| Crystal | Space group | Functional | Result | lab value |
|---|---|---|---|---|
| PaBaTl<sub>2</sub>F<sub>8</sub> | I-4m2, tetragonal | r2SCAN | energy above hull 42 meV/atom; cohesive energy 5.05 eV/atom; density 6.73 g/cm³; formation energy with spin-orbit coupling -3.368 eV/atom | - |
| CsRbNiCl4 | P21/m | r²SCAN+U+rVV10 | energy above hull 67 meV/atom; density 3.29 g/cm³ | - |
| Cs2PbPdCl6 | Fm-3m | r²SCAN+rVV10 | energy above hull 24 meV/atom; cohesive energy 3.31 eV/atom; density 4.44 g/cm³; formation energy with spin-orbit coupling -1.586 eV/atom | - |
| Bi<sub>3</sub>Sr<sub>6</sub>As | P2<sub>1</sub>/c, monoclinic | r²SCAN+rVV10 | energy above hull 54 meV/atom; cohesive energy 3.36 eV/atom; density 5.03 g/cm³; formation energy with spin-orbit coupling -1.111 eV/atom | - |
| Pu<sub>3</sub>Rb<sub>4</sub>O<sub>10</sub> | P2<sub>1</sub>/c, monoclinic | r²SCAN+U | energy above hull 52 meV/atom; density 6.97 g/cm³ | - |
| PaIn<sub>2</sub>RbBr<sub>8</sub> | P2/m, monoclinic | r²SCAN+rVV10 | energy above hull 79 meV/atom; cohesive energy 3.41 eV/atom; density 4.37 g/cm³; formation energy with spin-orbit coupling -1.346 eV/atom | - |
| NaC<sub>10</sub>NF<sub>14</sub> | P-1, triclinic | r²SCAN+rVV10 | energy above hull 273 meV/atom; cohesive energy 4.90 eV/atom; density 2.41 g/cm³ | - |
| V<sub>2</sub>Mn<sub>2</sub>O<sub>7</sub> | P2<sub>1</sub>/c, monoclinic | r²SCAN+U | energy above hull 6 meV/atom; density 3.85 g/cm³ | V2Mn2O7 (thortveitite type, C2/m): density 3.79 g/cm³ (pycnometry) |